Computed values

crystal & space group & system & method & remark & result & expt. \\
\hline
MgZnO$_2$ & P3m1 & +4.5% uniaxial strain along [0001] & DFT-r2SCAN & - & E$_{strain}$ 9.943 meV per atom; uniaxial tensile stress (negative in compression) 6.640 GPa & - \\
Ni$_5$H & I4/m & double counting: fixed, kelvin: 600 & PBEsol+DMFT at 600 K with a fixed double counting, paramagnetic & - & DMFT gap in the paramagnetic phase 0.0 eV; DMFT mass enhancement 2.0; DMFT Sommerfeld coefficient per mole of formula units 86.7 mJ/(mol K²); DMFT long-time local moment along one axis in the paramagnetic state, maximum over sites 0.3 μ_B; largest instantaneous local magnetic moment along one axis from DMFT 1.03 μ_B & - \\
MnFe$_4$F$_{15}$ & C2 & - & r2SCAN+U & - & crystallographic density D$_x$ 3.71 g/cm^3; formation energy ΔE$_{cp}$ relative to the most competing phases 10 meV per atom & - \\
Tl$_4$(OH)Cl$_3$ & R3m & - & vdW-DF-cx & - & crystallographic density D$_x$ 6.25 g/cm^3 & - \\
Mg$_3$Sb$_2$ & P-3m1 & - & DFT-r2SCAN & - & lowest ω$_{opt}$(Γ) (< 0 if imaginary) 77.37 cm^-1 & - \\
RbCrTe$_2$ & R3m & - & r2SCAN+rVV10 & the magnetic order is undecided & net spin moment 0.75 μ_B/atom & - \\
KCdSb & Pnma & - & DFT-PBE & - & cell volume per atom 31.4 A^3/atom & - \\
Mg2CoNi3 & P63/mmc & - & DFT-r2SCAN & - & cell volume per atom 12.9 A^3/atom & - \\
CsTaF$_6$ & R-3 & - & DFT-HSE06 & - & theoretical energy band gap 8.67 eV & - \\
Y$_2$UOs$_2$ & P4/mbm & - & DFT-r2SCAN & - & crystallographic density D$_x$ 11.90 g/cm^3; formation energy ΔE$_{cp}$ relative to the most competing phases 90 meV per atom; crystal binding energy relative to isolated atoms 6.25 eV/atom; density of states at the Fermi level 0.84 per eV per atom & - \\
ThTi$_2$N$_4$ & Cmmm & - & DFT-r2SCAN & - & cell volume per atom 12.8 A^3/atom & - \\
hcp Ag & P63/mmc & - & DFT-r2SCAN & - & resistivity ρ at 300 K 2.0 uOhm cm & Ag (Fm-3m): resistivity = 1.6 μΩ cm (bulk) \\